Simulation summary

r2SCAN+U run on Cr2MnNiO6 (space group R3), 300 K finished: cubic forces at classical thermal displacements percent of harmonic = 13, four phonon percent of heat carrying phonons scattering = 2, tunnelling percent of conductivity = 1